{"formula": "monoclinic Cu2 Si2 Sr3", "sg": "C2/m, no. 12", "xc": "DFT (r2SCAN)", "volume-normalized absorption cross section of a small nanosphere in water (400–700 nm) [μm²/μm³]": 23, "volume-normalized absorption cross section of a small nanosphere in water (700–1350 nm) [μm²/μm³]": 8.1}
{"formula": "tetragonal La4 Sb8 Zn3", "sg": "I-42m, no. 121", "xc": "r2SCAN+rVV10", "volume-normalized absorption cross section of a small nanosphere in water (400–700 nm) [μm²/μm³]": 10, "volume-normalized absorption cross section of a small nanosphere in water (700–1350 nm) [μm²/μm³]": 6.9}
{"formula": "monoclinic Au1 Sn1 Te2 Tl1", "sg": "P2/c, no. 13", "xc": "r2SCAN+rVV10", "volume-normalized absorption cross section of a small nanosphere in water (400–700 nm) [μm²/μm³]": 12, "volume-normalized absorption cross section of a small nanosphere in water (700–1350 nm) [μm²/μm³]": 3.5}
{"formula": "C15 LuRh2", "xc": "DFT (r2SCAN)", "volume-normalized absorption cross section of a small nanosphere in water (400–700 nm) [μm²/μm³]": 13, "volume-normalized absorption cross section of a small nanosphere in water (700–1350 nm) [μm²/μm³]": 3.0}
{"formula": "tetragonal Ge2 Pt2 Sm1", "sg": "P4/nmm, no. 129", "xc": "DFT (r2SCAN)", "volume-normalized absorption cross section of a small nanosphere in water (400–700 nm) [μm²/μm³]": 21, "volume-normalized absorption cross section of a small nanosphere in water (700–1350 nm) [μm²/μm³]": 6.4}
{"formula": "monoclinic Ba1 In2 Mg3", "sg": "C2/m, no. 12", "xc": "DFT (r2SCAN)", "volume-normalized absorption cross section of a small nanosphere in water (400–700 nm) [μm²/μm³]": 15, "volume-normalized absorption cross section of a small nanosphere in water (700–1350 nm) [μm²/μm³]": 5.4}
{"formula": "tetragonal Ge4 Pt1 Rh3 Y2", "sg": "P-4m2, no. 115", "xc": "DFT (r2SCAN)", "volume-normalized absorption cross section of a small nanosphere in water (400–700 nm) [μm²/μm³]": 22, "volume-normalized absorption cross section of a small nanosphere in water (700–1350 nm) [μm²/μm³]": 5.9}
{"formula": "cubic Al1 Mn1 Nb1 Ru1", "sg": "F-43m, no. 216", "xc": "DFT (r2SCAN)", "volume-normalized absorption cross section of a small nanosphere in water (400–700 nm) [μm²/μm³]": 9.6, "volume-normalized absorption cross section of a small nanosphere in water (700–1350 nm) [μm²/μm³]": 4.6}
{"formula": "tetragonal Cu2 Nb1 Ti2 Zn5", "sg": "P4/mbm, no. 127", "xc": "DFT (r2SCAN)", "volume-normalized absorption cross section of a small nanosphere in water (400–700 nm) [μm²/μm³]": 15, "volume-normalized absorption cross section of a small nanosphere in water (700–1350 nm) [μm²/μm³]": 4.0}
{"formula": "SrMg10Zn2", "sg": "Fmmm", "xc": "DFT (r2SCAN)", "volume-normalized absorption cross section of a small nanosphere in water (400–700 nm) [μm²/μm³]": 9.3, "volume-normalized absorption cross section of a small nanosphere in water (700–1350 nm) [μm²/μm³]": 2.3}
{"formula": "Ni2IrAu", "sg": "P4/mmm", "xc": "DFT (r2SCAN)", "volume-normalized absorption cross section of a small nanosphere in water (400–700 nm) [μm²/μm³]": 13, "volume-normalized absorption cross section of a small nanosphere in water (700–1350 nm) [μm²/μm³]": 2.6}
{"formula": "Ba2Pd6Bi", "sg": "C2/m", "xc": "DFT (r2SCAN)", "volume-normalized absorption cross section of a small nanosphere in water (400–700 nm) [μm²/μm³]": 21, "volume-normalized absorption cross section of a small nanosphere in water (700–1350 nm) [μm²/μm³]": 7.1}
{"formula": "trigonal Ir1 Pt2 Te6", "sg": "P-31m, no. 162", "xc": "r2SCAN+rVV10", "volume-normalized absorption cross section of a small nanosphere in water (400–700 nm) [μm²/μm³]": 13, "volume-normalized absorption cross section of a small nanosphere in water (700–1350 nm) [μm²/μm³]": 4.4}
{"formula": "cubic Cu1 Ni7", "sg": "Fm-3m, no. 225", "xc": "DFT (r2SCAN)", "volume-normalized absorption cross section of a small nanosphere in water (400–700 nm) [μm²/μm³]": 15, "volume-normalized absorption cross section of a small nanosphere in water (700–1350 nm) [μm²/μm³]": 3.6}
{"formula": "hexagonal Os2 U1", "sg": "P63/mmc, no. 194", "xc": "DFT (r2SCAN)", "volume-normalized absorption cross section of a small nanosphere in water (400–700 nm) [μm²/μm³]": 9.0, "volume-normalized absorption cross section of a small nanosphere in water (700–1350 nm) [μm²/μm³]": 3.0}
{"formula": "Zr8NbBi2", "sg": "C2/m", "xc": "DFT (r2SCAN)", "volume-normalized absorption cross section of a small nanosphere in water (400–700 nm) [μm²/μm³]": 13, "volume-normalized absorption cross section of a small nanosphere in water (700–1350 nm) [μm²/μm³]": 4.2}
{"formula": "Hg2SeS", "sg": "P3m1", "xc": "r2SCAN+rVV10", "volume-normalized absorption cross section of a small nanosphere in water (400–700 nm) [μm²/μm³]": 7.3, "volume-normalized absorption cross section of a small nanosphere in water (700–1350 nm) [μm²/μm³]": 2.8}
{"formula": "CaRhSb", "sg": "Pnma", "xc": "DFT (r2SCAN)", "volume-normalized absorption cross section of a small nanosphere in water (400–700 nm) [μm²/μm³]": 23, "volume-normalized absorption cross section of a small nanosphere in water (700–1350 nm) [μm²/μm³]": 9.0}
{"formula": "orthorhombic Ca1 Pt2 Si1", "sg": "Pnma, no. 62", "xc": "DFT (r2SCAN)", "volume-normalized absorption cross section of a small nanosphere in water (400–700 nm) [μm²/μm³]": 17, "volume-normalized absorption cross section of a small nanosphere in water (700–1350 nm) [μm²/μm³]": 6.4}
{"formula": "orthorhombic Pd1 Sn1 Sr1 Zn2", "sg": "Imm2, no. 44", "xc": "DFT (r2SCAN)", "volume-normalized absorption cross section of a small nanosphere in water (400–700 nm) [μm²/μm³]": 24, "volume-normalized absorption cross section of a small nanosphere in water (700–1350 nm) [μm²/μm³]": 5.3}
{"formula": "orthorhombic Ga4 La1 Sr2", "sg": "Immm, no. 71", "xc": "DFT (r2SCAN)", "volume-normalized absorption cross section of a small nanosphere in water (400–700 nm) [μm²/μm³]": 19, "volume-normalized absorption cross section of a small nanosphere in water (700–1350 nm) [μm²/μm³]": 6.1}
{"formula": "tetragonal Ag2 Pt3", "sg": "I4/mmm, no. 139", "xc": "DFT (r2SCAN)", "volume-normalized absorption cross section of a small nanosphere in water (400–700 nm) [μm²/μm³]": 16, "volume-normalized absorption cross section of a small nanosphere in water (700–1350 nm) [μm²/μm³]": 3.3}
{"formula": "tetragonal Si1 Te1 Ti1", "sg": "P4/nmm, no. 129", "xc": "r2SCAN+rVV10", "volume-normalized absorption cross section of a small nanosphere in water (400–700 nm) [μm²/μm³]": 11, "volume-normalized absorption cross section of a small nanosphere in water (700–1350 nm) [μm²/μm³]": 5.3}
{"formula": "orthorhombic Ga1 In1 La1", "sg": "Imma, no. 74", "xc": "DFT (r2SCAN)", "volume-normalized absorption cross section of a small nanosphere in water (400–700 nm) [μm²/μm³]": 15, "volume-normalized absorption cross section of a small nanosphere in water (700–1350 nm) [μm²/μm³]": 5.3}
{"formula": "tetragonal Ga4 La1", "sg": "I4/mmm, no. 139", "xc": "DFT (r2SCAN)", "volume-normalized absorption cross section of a small nanosphere in water (400–700 nm) [μm²/μm³]": 11, "volume-normalized absorption cross section of a small nanosphere in water (700–1350 nm) [μm²/μm³]": 3.2}
{"formula": "monoclinic Pt1 Rh3 Sn4", "sg": "Pm, no. 6", "xc": "DFT (r2SCAN)", "volume-normalized absorption cross section of a small nanosphere in water (400–700 nm) [μm²/μm³]": 17, "volume-normalized absorption cross section of a small nanosphere in water (700–1350 nm) [μm²/μm³]": 4.7}
{"formula": "hexagonal As3 Mo3 Rb2", "sg": "P-6m2, no. 187", "xc": "r2SCAN+rVV10", "volume-normalized absorption cross section of a small nanosphere in water (400–700 nm) [μm²/μm³]": 10, "volume-normalized absorption cross section of a small nanosphere in water (700–1350 nm) [μm²/μm³]": 2.8}
{"formula": "orthorhombic Ba2 Cu1 Ni2", "sg": "Immm, no. 71", "xc": "DFT (r2SCAN)", "volume-normalized absorption cross section of a small nanosphere in water (400–700 nm) [μm²/μm³]": 18, "volume-normalized absorption cross section of a small nanosphere in water (700–1350 nm) [μm²/μm³]": 5.7}
{"formula": "BaZn", "sg": "Pm-3m", "xc": "DFT (r2SCAN)", "volume-normalized absorption cross section of a small nanosphere in water (400–700 nm) [μm²/μm³]": 38, "volume-normalized absorption cross section of a small nanosphere in water (700–1350 nm) [μm²/μm³]": 8.3}
{"formula": "rhombohedral Cs2 Cu2 Ir1 O6", "sg": "R-3m, no. 166", "xc": "r2SCAN+U", "volume-normalized absorption cross section of a small nanosphere in water (400–700 nm) [μm²/μm³]": 34, "volume-normalized absorption cross section of a small nanosphere in water (700–1350 nm) [μm²/μm³]": 17}
{"formula": "tetragonal Hf2 In1 Zn1", "sg": "P4/mmm, no. 123", "xc": "DFT (r2SCAN)", "volume-normalized absorption cross section of a small nanosphere in water (400–700 nm) [μm²/μm³]": 15, "volume-normalized absorption cross section of a small nanosphere in water (700–1350 nm) [μm²/μm³]": 6.1}
{"formula": "tetragonal Ag1 Al5", "sg": "P4/mmm, no. 123", "xc": "DFT (r2SCAN)", "volume-normalized absorption cross section of a small nanosphere in water (400–700 nm) [μm²/μm³]": 3.9, "volume-normalized absorption cross section of a small nanosphere in water (700–1350 nm) [μm²/μm³]": 1.4}